Simulation summary

A (010) slab of AgHgSI in P2₁2₁2₁ (7.6 Å thin film) was studied in DFT (r2SCAN), where its specific surface energy equals 0.1 J/m2.
Ti₄NiSi in P4/mcc was studied in DFT (r2SCAN), where its absorption cross section per unit volume of a small sphere in water from 400 to 700 nm equals 14 μm²/μm³ and its absorption cross section per unit volume of a small sphere in water from 700 to 1350 nm equals 4.8 μm²/μm³.